DFT results

RhB (space group I4_1md, tetragonal) by rev-vdW-DF2 → N(E) within ~0.2 eV of EF 0.354 states/eV per atom, avg. Fermi velocity vF 3.118 10⁵ m/s
K3Tl3SrI8 (space group R-3m, rhombohedral) by r2SCAN+rVV10 → Vzz at the K nucleus 0.31 ×10²¹ V/m², (Vxx − Vyy)/Vzz at the K site 0.56, magnitude of the K quadrupole coupling constant 0.448 MHz, maximum potassium nuclear quadrupole resonance (NQR) frequency 0.235 MHz, Vzz at the Tl nucleus 1.82 ×10²¹ V/m², (Vxx − Vyy)/Vzz at the Tl site 0.93
V5Mo4Rh (space group P4/mmm) by r²SCAN → Vzz at the Rh nucleus -8.88 ×10²¹ V/m², (Vxx − Vyy)/Vzz at the Rh site 0.00
Tl2MgCl3F (space group Immm) by r2SCAN+rVV10 shifted to the HSE06 gap → photon energy at which the direct absorption coefficient reaches 1 μm⁻¹ 3.40 eV, calculated onset energy in excess of the band gap Eg 0.25 eV, photon energy at which the direct absorption coefficient reaches 10 μm⁻¹ 4.57 eV, direct absorption coefficient at 589 nm 0.00 per μm, photovoltaic efficiency limit of a 0.5 μm film from direct optical transitions 1.5 %
TiNF (space group P4/nmm, tetragonal) by r2SCAN+rVV10 → rigidity modulus 47 GPa, Young's modulus of elasticity 116 GPa
CaVZnF6 (space group P312), +1.2% biaxial strain in the (0001) plane by CAM-B3LYP → largest atomic spin magnetic moment 2.457 μ_B, energy difference ΔE with respect to the unstrained lattice 1.244 meV atom⁻¹, average in-plane stress (tensile positive) 1.249 GPa
Os(NH3)4(NO)Cl3 (space group I4mm, tetragonal) by r2SCAN+rVV10 → energy above the hull (EAH) 63 meV atom⁻¹, cohesive energy Ec 3.66 eV per atom, mass per unit volume 2.92 g/cm^3, ΔHf (incl. SOC) -0.591 eV per atom
ordered GaAs0.75P0.25 (space group P-43m, cubic) by r²SCAN → Ga RMS displacement per axis at 0 K 0.042 Å, As RMS displacement per axis at 0 K 0.039 Å, P RMS displacement per axis at 0 K 0.047 Å
Pb3GeO5 (space group P2_1, monoclinic) by r²SCAN → ⟨ħω_LO⟩ 41 meV
C14H18Br2N2Pd (space group P-1) by r2SCAN+rVV10 → slope of Eg versus pressure 29.4 meV/GPa, calculated band gap volume deformation potential -0.34 eV, calculated direct-gap volume deformation potential aV -0.51 eV, B 11.4 GPa
Ca6TiO8 (space group Fm-3m, cubic), p-type carriers by r2SCAN + SOC → peak thermoelectric power factor per relaxation time at 300 K 21 ×10¹⁰ W/(m K² s), peak thermoelectric power factor per relaxation time at 600 K 34 ×10¹⁰ W/(m K² s), peak thermoelectric power factor per relaxation time at 900 K 36 ×10¹⁰ W/(m K² s)
SrMnO2 (space group P2/c, monoclinic) by r²SCAN → formation energy per atom -2.35 eV per atom